CuPdCe2Sb4 in P-4m2 / r2SCAN+rVV10 / net magnetic moment: 0.00 μB per atom
C8H3Cl2CuNO4 in P21/c / r2SCAN+rVV10 / net magnetic moment: 0.00 μB per atom
MoCo5Si4 in P4/mmm, on the lattice of MoRu5Si4 / PBEsol / net magnetic moment: 0.38 μB per atom
YMn2GeSi in I4mm / HSE06 / net magnetic moment: 1.58 μB per atom